Simulation summary

Crystal	Symmetry	Case	Method	Remark	Surface energy per unit area [J/m²]
(301)-oriented KHg₂AlTe₄ surface	I222	-	r2SCAN	-	0.16
(210)-oriented iron monoaluminide surface	P4/mmm	-	r2SCAN	-	2.06
(10-13)-oriented Fe₃Al₂Ge surface	P6₃/mmc	-	r²SCAN+rVV10	-	1.97
(311)-oriented sulvanite Cu₃NbTe₄ surface	-	-	r²SCAN+rVV10	may be polar	0.71
(0001)-oriented Ca₂SnSe₃ surface	P-3m1	a half layer of Sn termination above Se	r²SCAN+rVV10	-	0.38
(100)-oriented CaMgGa₂Al surface	I-4m2	film 4.2 angstroms in thickness	r2SCAN	-	0.95
MgMn2Zn	Fm-3m	(311) surface	r2SCAN	-	1.30
Fe2Se3S	P21	(010) surface, no spin	r²SCAN+rVV10	-	1.23
(001)-oriented Sr₂La₂O₅ surface	Cmcm	-	r2SCAN	-	0.82
Hg3CdS4	I-42m	(114) surface	r²SCAN+rVV10	-	0.41
(100)-oriented NaBa₄Cu₃S₄F₄ surface	P-42m	-	r2SCAN	-	0.60
(10-13)-oriented BaAuSi surface	P6₃/mmc	-	r2SCAN	-	0.74